Simulation summary

a-Sb-S-Si (30 at.% S and 14 at.% Si, balance Sb) / r2SCAN with HSE06's shift (remark: a learned potential made the glass; this method failed a lab check: Tauc gap, between like materials) / calculated Tauc gap: 0.262 eV